r2SCAN+rVV10 run on PbTl4I6 in Pbam finished: root-mean-square displacement of Tl along one axis at 298 K = 0.193 Å, root-mean-square displacement of Pb along one axis at 298 K = 0.153 Å, root-mean-square displacement of I along one axis at 298 K = 0.157 Å
DFT-r2SCAN run on PtPdRhCr in P4mm finished: abs(m_spin) on Cr (SOC) = 2.67 μB
DFT-r2SCAN run on alpha-Li3N (remark: has imaginary modes) finished: largest imaginary phonon frequency = -31 cm⁻¹, phonon cut-off frequency ν_max = 745 cm⁻¹, highest long-wavelength LO phonon frequency ωLO = 745 cm⁻¹
r2SCAN+rVV10 run on C9H13NOS2 in P21/m finished: bulk modulus B0 = 12 GPa
PBEsol+U run on MoLaO4 in C2/c finished: high-frequency dielectric constant ε∞ = 5.43, ε_ion = 18.2, index of refraction = 2.33, birefringence = 0.147, reflectivity below the band gap = 0.159, αe = 11.5 Å³ per formula unit
r2SCAN with HSE06 band edges run on wurtzite AlN, interstitial W atom (W_i), in the growth that favours it most (remark: further charges may be stable) finished: E_form (EF at midgap) = 10.54 eV
DFT-r2SCAN run on CuCe3GeS7 in P63 finished: net magnetization = 0.13 T
r2SCAN+rVV10 run on InCuGeSe4 in I-4, at 600 K finished: lattice thermal conductivity (kL) = 2.1 W/m-K, lattice thermal conductivity κl in the absence of isotopic disorder = 2.1 W/m-K, κL at 100 nm grain size = 1.4 W/m-K, lattice thermal diffusivity = 1.3 mm²/s, CV = 1.63 MJ/(m³ K), heat-capacity-weighted anharmonic phonon linewidth as a percentage of frequency = 3.6